DFT results

- Sr2Pt2Ge (Fdd2): r²SCAN elastic constant (C44) 23.9 GPa, elastic constant (C55) 34.1 GPa, elastic constant (C66) 32.2 GPa
- Ba2Ir2In (C2/c): r²SCAN elastic constant (C46) 0.7 GPa
- Na3DyCl6 (P21/c): r²SCAN+rVV10 elastic constant (C46) 0.0 GPa
- potassium nickel(IV) periodate (KNiIO6) (P312): r²SCAN elastic constant (C11) 191 GPa, elastic constant (C12) 73.0 GPa, elastic constant (C13) 22.7 GPa, elastic constant (C33) 59.3 GPa, elastic constant (C44) 17.0 GPa, elastic constant (C15) -6.5 GPa
- CoIr3 (C2/m): r²SCAN elastic constant (C44) 228 GPa, elastic constant (C55) 176 GPa, elastic constant (C66) 171 GPa, elastic constant (C15) 10.2 GPa, elastic constant (C25) 26.1 GPa, elastic constant (C35) -59.9 GPa
- CuCoP2O7 (P1): r²SCAN+U elastic constant (C11) 160 GPa, elastic constant (C12) 115 GPa, elastic constant (C13) 80.8 GPa, elastic constant (C22) 193 GPa, elastic constant (C23) 130 GPa, elastic constant (C33) 156 GPa
- Ca3Ga2N4 (C2/c): r²SCAN elastic constant (C46) 25.9 GPa
- Ba3(CO3)Cl4 (Pnma): r²SCAN elastic constant (C11) 65.7 GPa, elastic constant (C12) 25.7 GPa, elastic constant (C13) 25.9 GPa, elastic constant (C22) 65.3 GPa, elastic constant (C23) 24.4 GPa, elastic constant (C33) 40.3 GPa
- neptunium pentoxide (Np2O5) (C2/c): r²SCAN elastic constant (C44) 56.8 GPa, elastic constant (C55) 90.8 GPa, elastic constant (C66) 27.2 GPa, elastic constant (C15) 75.7 GPa, elastic constant (C25) -45.0 GPa, elastic constant (C35) -37.6 GPa
- Ba2Ti7O16 (R-3): r²SCAN elastic constant (C11) 261 GPa, elastic constant (C12) 194 GPa, elastic constant (C13) 131 GPa, elastic constant (C33) 391 GPa, elastic constant (C44) 109 GPa, elastic constant (C14) 5.4 GPa
- Sr3Ni4P4 (Immm): r²SCAN elastic constant (C11) 198 GPa, elastic constant (C12) 52.0 GPa, elastic constant (C13) 75.9 GPa, elastic constant (C22) 141 GPa, elastic constant (C23) 59.9 GPa, elastic constant (C33) 150 GPa
- MgTiN2 (I41/amd): r²SCAN elastic constant (C11) 438 GPa, elastic constant (C12) 170 GPa, elastic constant (C13) 124 GPa, elastic constant (C33) 378 GPa, elastic constant (C44) 200 GPa, elastic constant (C66) 200 GPa
- UTiI6 (C2/m): r²SCAN+U+rVV10 elastic constant (C46) -0.4 GPa
- La2Ti2O5Se2 (C2/m): r²SCAN elastic constant (C46) -5.5 GPa
- Rh2In2Sn (P-3m1): r²SCAN elastic constant (C11) 206 GPa, elastic constant (C12) 103 GPa, elastic constant (C13) 92.8 GPa, elastic constant (C33) 226 GPa, elastic constant (C44) 55.4 GPa, elastic constant (C14) -1.8 GPa
- BiGaCr2S6 (P21/m): r²SCAN elastic constant (C11) 84.3 GPa, elastic constant (C12) 24.7 GPa, elastic constant (C13) 20.2 GPa, elastic constant (C22) 139 GPa, elastic constant (C23) 31.4 GPa, elastic constant (C33) 98.8 GPa
- Sc2Pd5Au (Pbam): r²SCAN elastic constant (C44) 90.9 GPa, elastic constant (C55) 91.2 GPa, elastic constant (C66) 54.9 GPa
- Mn3CrSe6 (R-3): r²SCAN elastic constant (C15) 3.4 GPa
- Ca2Ru2Si2B (C2/m): r²SCAN elastic constant (C46) -1.8 GPa
- monoclinic ferric phosphate: r²SCAN+U elastic constant (C44) 49.7 GPa, elastic constant (C55) 27.3 GPa, elastic constant (C66) 37.2 GPa, elastic constant (C15) -33.4 GPa, elastic constant (C25) -17.0 GPa, elastic constant (C35) -24.5 GPa
- CaY4Bi5 (Immm): r²SCAN+rVV10 elastic constant (C11) 89.1 GPa, elastic constant (C12) 17.3 GPa, elastic constant (C13) 55.6 GPa, elastic constant (C22) 133 GPa, elastic constant (C23) 17.0 GPa, elastic constant (C33) 88.6 GPa
- Ba2AlBiSb (Pmmn): r²SCAN+rVV10 elastic constant (C11) 47.6 GPa, elastic constant (C12) 23.8 GPa, elastic constant (C13) 15.3 GPa, elastic constant (C22) 45.3 GPa, elastic constant (C23) 22.7 GPa, elastic constant (C33) 53.4 GPa
- Sc2Zr8O19 (P-4m2): r²SCAN elastic constant (C11) 366 GPa, elastic constant (C12) 226 GPa, elastic constant (C13) 87.3 GPa, elastic constant (C33) 348 GPa, elastic constant (C44) 43.2 GPa, elastic constant (C66) 182 GPa
- La2RhRuO8 (P-1): r²SCAN elastic constant (C11) 87.2 GPa, elastic constant (C12) 82.2 GPa, elastic constant (C13) 65.5 GPa, elastic constant (C22) 198 GPa, elastic constant (C23) 81.6 GPa, elastic constant (C33) 214 GPa